{"formula": "NaY(SO₄)₂ (sodium yttrium sulfate)", "sg": "#11", "case": "temperature: 300 K", "xc": "r2SCAN", "third-order force as a percentage of the second-order force for classical thermal displacements": 13}
{"formula": "AuCs₆H₃F₂", "sg": "#12", "xc": "r2SCAN+rVV10", "energy above the hull (EAH) [meV atom⁻¹]": 54, "cohesive energy of the solid [eV per atom]": 2.56, "density [g/cc]": 4.54, "formation energy with SOC [eV per atom]": -1.113}